{"formula": "Nb4Ga3Al", "sg": "Pmm2", "xc": "DFT (PBEsol)", "minimum optical phonon frequency ω_min at the Γ point (imaginary modes negative) [cm⁻¹]": 55.51}
{"formula": "Li3TaO4", "sg": "C2/m", "xc": "DFT (r2SCAN)", "minimum optical phonon frequency ω_min at the Γ point (imaginary modes negative) [cm⁻¹]": 100.2, "relative permittivity εr (electronic contribution, averaged over directions)": 3.715, "static refractive index n(0) averaged over directions": 1.927}
{"formula": "RuRhPt4Al6", "sg": "I4/mmm", "xc": "DFT (r2SCAN)", "minimum optical phonon frequency ω_min at the Γ point (imaginary modes negative) [cm⁻¹]": 55.34}
{"formula": "C24H14N2O2Te2", "sg": "P21/c", "xc": "rVV10", "minimum optical phonon frequency ω_min at the Γ point (imaginary modes negative) [cm⁻¹]": 15.08}
{"formula": "Sr2BiNbO6", "sg": "R-3", "case": "in the Ba2BiNbO6 lattice", "xc": "DFT (r2SCAN)", "minimum optical phonon frequency ω_min at the Γ point (imaginary modes negative) [cm⁻¹]": -122.3, "relative permittivity εr (electronic contribution, averaged over directions)": 5.345, "static refractive index n(0) averaged over directions": 2.312, "optical anisotropy Δn (ne − no)": -0.015}
{"formula": "YLuSi2O7", "sg": "C2", "xc": "DFT (PBEsol)", "minimum optical phonon frequency ω_min at the Γ point (imaginary modes negative) [cm⁻¹]": 99.63, "relative permittivity εr (electronic contribution, averaged over directions)": 3.309, "static refractive index n(0) averaged over directions": 1.819}
{"formula": "CdHg2Zn2Se5", "sg": "R3m", "case": "(0001) biaxial strain, ε∥ = +3.6%, ε⊥ = 0", "xc": "DFT (r2SCAN)", "minimum optical phonon frequency ω_min at the Γ point (imaginary modes negative) [cm⁻¹]": 19.75}
{"formula": "HgRhNiIn", "sg": "F-43m", "case": "in the MgRhNiIn lattice", "xc": "DFT (PBEsol)", "minimum optical phonon frequency ω_min at the Γ point (imaginary modes negative) [cm⁻¹]": 141.3}
{"formula": "GaB2NP2", "sg": "P3m1", "xc": "hybrid DFT (HSE06)", "minimum optical phonon frequency ω_min at the Γ point (imaginary modes negative) [cm⁻¹]": 147.9}
{"formula": "ScPdCu", "sg": "I4mm", "xc": "DFT (PBEsol)", "minimum optical phonon frequency ω_min at the Γ point (imaginary modes negative) [cm⁻¹]": 142.4}
{"formula": "GaTeCl", "sg": "P21/m", "xc": "optPBE-vdW", "minimum optical phonon frequency ω_min at the Γ point (imaginary modes negative) [cm⁻¹]": 46.16}
{"formula": "RbAuF6", "sg": "R-3", "xc": "vdW-DF-C09", "minimum optical phonon frequency ω_min at the Γ point (imaginary modes negative) [cm⁻¹]": 93.12}